DFT results

NaCl-type lanthanum monoxide by DFT-r2SCAN -> volume of the unit cell 137.3 Å³, number of formula units Z 4
Ce$_{2}$Te$_{4}$O$_{11}$ (C2/c) by r2SCAN+U -> volume of the unit cell 1074 Å³, number of formula units Z 4, volume per atom 15.80 Å³
Re$_{9}$CN$_{2}$ (P$\bar{6}$2m) by DFT-HSE06 -> volume of the unit cell 145.0 Å³, number of formula units Z 1
TiRh2Zn (Pmmm) by optB86b-vdW -> volume of the unit cell (Z = 1) 55.96 Å³
Sr$_{2}$ZrTiO$_{6}$ (P2$_{1}$/c) by rigid-ion Morse (force field) -> volume of the unit cell 261.8 Å³, number of formula units Z 2
WTiC$_{2}$ (Pmm2) by DFT-PBEsol -> volume of the unit cell (4 atoms) 41.73 Å³
orthorhombic barium iodide (Pnma) by DFT-PBEsol -> volume of the unit cell 485.7 Å³, number of atoms in the cell 12, volume per atom 40.48 Å³
LaSiGeNbO$_{8}$ (I$\bar{4}$m2) by SevenNet-0 (machine-learned potential) -> volume of the unit cell (Z = 2) 302.3 Å³